DFT results

C13H17NO [P21]
functional: r2SCAN+rVV10
energy above hull: 100 meV/atom
cohesive energy: 4.78 eV/atom
density: 1.27 g/cm³

YbCuGa3 [C2/m]
functional: DFT (r2SCAN)
mean Bader charge (Yb): 1.43 e
mean Bader charge (Cu): -0.63 e
mean Bader charge (Ga): -0.27 e

Cr2GeO5 [C2/c]
functional: DFT (r2SCAN)
theoretical band gap: 2.42 eV

BiCuW2O8 [P-1], oxygen self-interstitial
functional: r2SCAN with HSE06 band edges
remark: further charges may be stable
emission width at 300 K (electron capture at charge -1): 0.41 eV

KFe(CO3)2 [R-3]
functional: r2SCAN+U
electron mass (in the ab plane): 5.4 m_e

Zr3Pt [Pm-3n]
functional: DFT (r2SCAN)
reflectance (450 nm): 60 %
reflectance (550 nm): 69 %
reflectance (633 nm): 66 %
reflectance (650 nm): 66 %

In3(PO4)2 [I-43d]
functional: DFT (r2SCAN)
electrons per atom (filled shells, O 2p): 5.0
band centre from the valence band top (filled shells, O 2p): -3.47 eV

Fm-3m Na2Se(110) on I-42m Cu2ZnSiTe4(110)
functional: r2SCAN+rVV10 with HSE06 band edges
valence offset (film less substrate): -0.88 eV
conduction offset (film less substrate): 1.19 eV

RbLaO2 [R-3m], free holes
functional: HSE06+SOC
Seebeck coefficient at 900 K (doping 1e+18 per cm³): 865 μV/K
Seebeck coefficient at 900 K (doping 1e+19 per cm³): 667 μV/K
Seebeck coefficient at 900 K (doping 1e+20 per cm³): 469 μV/K
Seebeck coefficient at 900 K (doping 1e+21 per cm³): 274 μV/K

InPuBr5 [P-1]
functional: r2SCAN+rVV10
net magnetic moment: 0.00 μB/atom

SrMgPd2In4 [Amm2]
functional: DFT (r2SCAN)
quadrupole coupling size (Mg): 6.81 MHz
highest NQR line (Mg): 1.84 MHz

HfN [P-62m], biaxial ε∥ = +3%, (0001) plane
functional: DFT (r2SCAN)
lattice constant a: 5.540 Å
lattice constant c: 2.983 Å
density: 12.10 g/cm³
mean distance to the nearest neighbour: 2.226 Å
shortest distance from Hf to its first shell of neighbours: 2.211 Å
longest distance from Hf to its first shell of neighbours: 2.257 Å
experiment: unstrained HfN (cubic, Fm-3m): density = 13.8 g/cm³ (298 K)

Nb2CSeS [P3m1]
functional: r2SCAN+rVV10
formation energy: -0.99 eV/atom

Cu2Al2Te3S [C2]
functional: hybrid DFT (HSE06)
electronic permittivity: 7.37
refractive index: 2.71
birefringence: 0.013
reflectance below the gap: 0.213
electronic polarisability: 31.9 Å³ per formula unit

Zr4Ru7As6 [Im-3m]
functional: DFT (r2SCAN)
absorption of a small sphere in water (400 to 700 nm): 7.2 μm²/μm³
absorption of a small sphere in water (700 to 1350 nm): 3.2 μm²/μm³

Ta11Mo [Immm]
functional: DFT (r2SCAN)
density: 16.20 g/cm³
mean distance to the nearest neighbour: 2.819 Å
lattice constant a: 4.643 Å
lattice constant b: 6.588 Å
lattice constant c: 13.98 Å
mean distance from the Ta site to its first shell of neighbours: 2.946 Å

LaCuSi [P4/nmm]
functional: DFT (r2SCAN)
nearest neighbours (Cu–Si): 2.53 Å
nearest neighbours (La–Cu): 3.01 Å

Y3SeS2 [Immm]
functional: DFT (r2SCAN)
formation energy: -2.17 eV/atom

RbKCl2 [R-3m]
functional: r2SCAN+rVV10
quadrupole coupling size (K): 0.591 MHz
highest NQR line (K): 0.296 MHz
field gradient Vzz (Cl): -0.019 ×10²¹ V/m²
field gradient's asymmetry (Cl): 0.00
quadrupole coupling size (Cl): 0.038 MHz
highest NQR line (Cl): 0.019 MHz

CsTaOBrCl3 [P1]
functional: DFT (r2SCAN)
volume: 28.9 Å³/atom

MgBe2Te3 [Cc]
functional: hybrid DFT (HSE06)
theoretical band gap: 2.75 eV

FeCr2O4 [Fd-3m]
functional: PBE+D3
remark: D3 may have made this false
elastic constant C33: 244 GPa
elastic constant C44: 71.5 GPa
elastic constant C66: 71.5 GPa
experiment: C44 = 116.7 GPa (chromite, single crystal, 298 K)

KSrAsO4·8H2O [I41md]
functional: DFT (r2SCAN)
field gradient Vzz (K): 1.04 ×10²¹ V/m²
field gradient's asymmetry (K): 0.52
quadrupole coupling size (K): 1.52 MHz
highest NQR line (K): 0.793 MHz
field gradient Vzz (Sr): -3.68 ×10²¹ V/m²
field gradient's asymmetry (Sr): 0.95

LiUN2 [I41/amd]
functional: DFT (r2SCAN)
vibrational free energy (50 K): 59 meV/atom
vibrational free energy (100 K): 57 meV/atom
vibrational free energy (200 K): 48 meV/atom
vibrational free energy (298 K): 30 meV/atom
vibrational free energy (600 K): -61 meV/atom
vibrational free energy (1000 K): -239 meV/atom